Simulation summary

ZnO(10-10) covered by ZrRuSi by r²SCAN → interface energy per unit area -0.85 J/m²
orthorhombic indium molybdate by r²SCAN → convex hull distance ΔE_hull 0.0 meV/atom, cohesive energy E_c 5.32 eV per atom, theoretical density 3.74 g cm⁻³